First-principles data

Q: What does r2SCAN give for cubic Y4PtZn in F-43m?
A: The unit cell volume (Z = 16) is 2474 Å³.

Task: estimate the CHGNet 0.3.0+D3(BJ) (machine-learned potential) result for wurtzite HgS in P63mc.
Answer: unit cell volume 104.2 Å³, number of formula units Z 2 and volume per atom 26.06 Å³

Q: What does PET-OMat-S (machine-learned potential) give for cubic Hf3ZrPt4Ge4 in P-43m?
A: The unit cell volume is 236.2 Å³ and the number of formula units Z is 1.

Q: What does r²SCAN+D3(BJ) give for orthorhombic V3Mo in Cmcm?
A: The unit cell volume is 216.7 Å³ and the number of formula units Z is 4.

Task: estimate the r2SCAN result for orthorhombic WIr2Co in Amm2.
Answer: unit cell volume 219.3 Å³ and number of formula units Z 4

Q: What does PBE give for tetragonal IrCuAl4 in I422?
A: The unit cell volume (12 atoms) is 185.3 Å³.

Q: What does r²SCAN+rVV10 give for Ac2Te2S in Cmc21?
A: The unit cell volume is 727.4 Å³ and the number of formula units Z is 4.

Task: estimate the PET-OMat-S (machine-learned potential) result for orthorhombic ordered FeS0.5Se0.5 in C222.
Answer: unit cell volume 143.0 Å³, number of atoms in the cell 8 and volume per atom 17.87 Å³

Q: What does vdW-DF-C09 give for orthorhombic BaCuSn2 in Cmcm?
A: The unit cell volume is 429.6 Å³ and the number of atoms in the cell is 16.

Task: estimate the PBEsol result for orthorhombic Y2NiPdSn in Imm2.
Answer: unit cell volume (10 atoms) 203.2 Å³

Q: What does r²SCAN+rVV10 give for monoclinic Tl2Mn2TiTe6 in C2/m?
A: The unit cell volume is 660.7 Å³ and the number of formula units Z is 2.

Task: estimate the PBEsol result for trigonal CsTlZn2P2 in P-3m1.
Answer: unit cell volume 149.7 Å³, number of atoms in the cell 6 and volume per atom 24.95 Å³

Q: What does r2SCAN give for tetragonal Sr2CuO2(CO3) in I-42m?
A: The unit cell volume is 458.6 Å³ and the number of atoms in the cell is 36.

Q: What does r2SCAN give for trigonal Zr2RhCu3Al2 in P3m1?
A: The unit cell volume (Z = 1) is 125.3 Å³.

Q: What does MACE-MPA-0 (machine-learned potential) give for orthorhombic CsAuMgTe2 in Cmme?
A: The unit cell volume is 752.3 Å³ and the number of formula units Z is 4.

Task: estimate the r²SCAN+rVV10 result for tetragonal CuAuAl2Te4 in I-4.
Answer: unit cell volume 452.2 Å³ and number of formula units Z 2

Q: What does r2SCAN give for tetragonal GdCoGa5 in P4/mmm?
A: The unit cell volume is 119.7 Å³, the number of formula units Z is 1 and the volume per atom is 17.10 Å³.

Task: estimate the PBEsol result for Nb6GaGe in Pm-3.
Answer: unit cell volume (8 atoms) 133.4 Å³ and volume per atom 16.68 Å³

Q: What does PBEsol give for Ba2SrAg12 in Fmmm?
A: The unit cell volume is 1398 Å³ and the number of atoms in the cell is 60.

Q: What does rMS-RPBEl give for cubic UPd4Al in F-43m?
A: The unit cell volume (24 atoms) is 405.6 Å³.

Q: What does r2SCAN give for cubic Sr20La7O26 in Fm-3m?
A: The unit cell volume is 3723 Å³ and the number of formula units Z is 4.

Task: estimate the r²SCAN+rVV10 result for SrGa2As2 in R-3m.
Answer: unit cell volume (hexagonal axes, 15 atoms) 361.5 Å³ and volume per atom 24.10 Å³

Q: What does HSE06 give for orthorhombic Pr3OsO7 in Cmcm?
A: The unit cell volume is 629.6 Å³ and the number of atoms in the cell is 44.

Q: What does MACE-MPA-0+D3(BJ) (machine-learned potential) give for M'-type YTaO4?
A: The unit cell volume is 149.3 Å³, the number of atoms in the cell is 12 and the volume per atom is 12.44 Å³.

Q: What does HSE06 give for tetragonal In2AlGaSe4 in I-42m?
A: The unit cell volume is 413.4 Å³ and the number of atoms in the cell is 16.

Q: What does HSE06 give for inverse spinel Mg2TiO4 in Imma?
A: The unit cell volume is 298.5 Å³ and the number of atoms in the cell is 28.

Task: estimate the r²SCAN+U result for trigonal FePtPaO6 in P-31c.
Answer: unit cell volume (18 atoms) 215.5 Å³ and volume per atom 11.97 Å³

Task: estimate the LDA result for MgCu2-type BaPt2.
Answer: unit cell volume 482.1 Å³ and number of formula units Z 8

Q: What does r2SCAN give for BaTi2Se4 in P-1?
A: The unit cell volume (Z = 2) is 371.7 Å³.

Q: What does PBE give for hexagonal ZrSiC2 in P63mc?
A: The unit cell volume (Z = 2) is 107.8 Å³ and the volume per atom is 13.48 Å³.

Task: estimate the B1WC result for tetragonal Ca3SnTe4 in I-42m.
Answer: unit cell volume 695.7 Å³, number of atoms in the cell 16 and volume per atom 43.48 Å³

Task: estimate the r2SCAN result for GdRh2GeSi in P4/mmm.
Answer: unit cell volume (10 atoms) 170.0 Å³